First-principles data

We ran PBEsol+D3(BJ) on InAlPBi (space group P3m1) and found that its cell volume (Z = 1) is 107.5 Å³.

When La2RuSbO6 (space group Fm-3m) is calculated with r²SCAN, the unit cell volume (Z = 4) is 532.1 Å³.

We ran HSE06 on Ag2ZnGeS3Te (space group Cm) and found that its unit-cell volume (Z = 2) is 379.6 Å³ and its volume per atom is 23.72 Å³.

When Sc7BiO4Se8 (space group I4mm) is calculated with r²SCAN, the unit cell volume (40 atoms) is 793.0 Å³ and the volume per atom is 19.83 Å³.